Crystal  Symmetry  Method  Result
Zr2TaN3  P-3m1  WC  cell volume V (6 atoms) 68.69 Å³
Hf$_3$TiN$_4$  Cmmm  HISS  cell volume V (16 atoms) 175.7 Å³
zinc-blende CdSe  -  DFT (r2SCAN)  cell volume V (Z = 4) 230.5 Å³
monoclinic InSe  C2/m  DFT (LDA)  cell volume V 197.4 Å³; number of atoms in the cell 8
Mn$_2$CoGa  P4/mmm  DFT (r2SCAN)  cell volume V 52.00 Å³; number of formula units Z 1
Hf$_2$As$_3$S  P4mm  DFT (LDA)  cell volume V (6 atoms) 105.6 Å³; volume per atom 17.61 Å³
Hf4S7Se  R3m  BLYP  cell volume V (hexagonal axes) 897.9 Å³; number of atoms in the cell 36
Sc$_2$S$_3$  R-3c  GAM  cell volume V (hexagonal axes, Z = 6) 645.5 Å³; volume per atom 21.52 Å³
Sn$_3$S$_2$Se$_4$  C2/m  r2SCAN+D3(BJ)  cell volume V 454.3 Å³; number of formula units Z 2
AgFeF$_5$  C2/c  r2SCAN+U  cell volume V (Z = 4) 402.9 Å³
Ti$_5$AlSn$_2$  I4/mcm  DFT (r2SCAN)  cell volume V 575.5 Å³; number of formula units Z 4
ZrCoH$_3$  Cmcm  CHGNet 0.3.0 (machine-learned potential)  cell volume V (20 atoms) 160.6 Å³; volume per atom 8.028 Å³